Simulation summary

* monoclinic vanadium nickel phosphide (VNi3P3) (No. 11): r2SCAN+rVV10 unit cell volume (Z = 2) 167.9 Å³
* tetragonal potassium copper selenide (K2Cu3Se3) (No. 129): r2SCAN+rVV10 unit cell volume (16 atoms) 343.0 Å³, volume per atom 21.44 Å³
* orthorhombic Li3NaPo4S4Se4 (No. 21): DFT (PBEsol) unit cell volume 751.7 Å³, number of formula units Z 2
* LaIrSi3 (I4mm): DFT (r2SCAN) unit cell volume (Z = 2) 181.5 Å³
* monoclinic O3SSr (No. 11): MACE-MPA-0+D3(BJ) (machine-learned potential) unit cell volume 147.1 Å³, number of formula units Z 2
* hexagonal potassium cobalt oxide (KCoO2) (No. 194): DFT (r2SCAN) unit cell volume (Z = 2) 87.68 Å³
* triclinic magnesium beryllium cadmium selenide (Mg3BeCd2Se6) (No. 1): DFT (r2SCAN) unit cell volume 303.0 Å³, number of atoms in the cell 12
* rhombohedral Ga3Li2O8Sb (No. 166): DFT (r2SCAN) unit cell volume (hexagonal axes, Z = 3) 442.3 Å³
* tetragonal gallium neptunium chloride (Ga2NpCl6) (No. 136): r2SCAN+U unit cell volume 585.2 Å³, number of atoms in the cell 18
* Hf2Sn2PtTe10 (P3m1): rev-vdW-DF2 unit cell volume (Z = 1) 453.1 Å³
* orthorhombic rhodium gallium sulfide (RhGaS) (No. 31): DFT (PBEsol) unit cell volume (6 atoms) 94.64 Å³
* hexagonal Sr-Ag-Pd-Ni compound Sr2AgPdNi8 (No. 187): MACE-MPA-0 (machine-learned potential) unit cell volume 191.2 Å³, number of atoms in the cell 12
* tetragonal ordered Hf0.5Zr0.5C (No. 123): DFT (r2SCAN) unit cell volume (4 atoms) 51.12 Å³, volume per atom 12.78 Å³
* tetragonal Sr-Cd compound Sr5Cd (No. 123): DFT (r2SCAN) unit cell volume 290.3 Å³, number of atoms in the cell 6
* Co9Cu2Pd (Immm): EAM (force field) unit cell volume (24 atoms) 278.9 Å³
* orthorhombic calcium cadmium fluoride (Ca3CdF8) (No. 65): DFT (PBE) unit cell volume 333.7 Å³, number of atoms in the cell 24
* hexagonal GeSb (No. 194): DFT (LDA) unit cell volume (4 atoms) 93.83 Å³
* SrB6 (Pm-3m): SevenNet-l3i5 (machine-learned potential) unit cell volume (7 atoms) 74.06 Å³
* Pb2CdSnSe4 (R3m): DFT (r2SCAN) unit cell volume (hexagonal axes, Z = 3) 653.9 Å³
* orthorhombic BrI (No. 63): PET-MAD-S 1.6+D3(BJ) (machine-learned potential) unit cell volume (Z = 4) 290.7 Å³
* orthorhombic lithium palladium oxide (LiPd3O4) (No. 47): DFT (r2SCAN) unit cell volume 93.28 Å³, number of formula units Z 1
* trigonal ordered Cd0.25Hg0.375Zn0.375Se (No. 156): Stillinger-Weber (force field) unit cell volume (16 atoms) 413.5 Å³
* CrNbCN (R3m): PET-OMat-S (machine-learned potential) unit cell volume (hexagonal axes, 12 atoms) 121.6 Å³
* rhombohedral Br2Li4NNa (No. 166): DFT (PBEsol) unit cell volume (hexagonal axes) 390.7 Å³, number of atoms in the cell 24
* monoclinic Ru-Rh compound RuRh4 (No. 12): r2SCAN+rVV10+SOC unit cell volume (Z = 2) 135.6 Å³
* L11 CuPt: AM05 unit cell volume (hexagonal axes, Z = 3) 79.90 Å³
* hexagonal B3C4CaN (No. 187): hybrid DFT (HSE06) unit cell volume (Z = 1) 104.1 Å³
* Heusler AlCo2Ta: r2SCAN+rVV10 unit cell volume (Z = 4) 206.4 Å³
* trigonal PtS2Se2Zr (No. 164): r2SCAN+rVV10 unit cell volume 134.9 Å³, number of formula units Z 1
* tetragonal CdLi2SiTe4 (No. 121): DFT (LDA) unit cell volume 460.6 Å³, number of atoms in the cell 16
* Nb5Se2S2 (C2/m): DFT (r2SCAN) unit cell volume 324.5 Å³, number of formula units Z 2, volume per atom 18.03 Å³
* hexagonal La-Pt-In compound La3PtIn5 (No. 189): DFT (r2SCAN) unit cell volume 242.4 Å³, number of formula units Z 1, volume per atom 26.93 Å³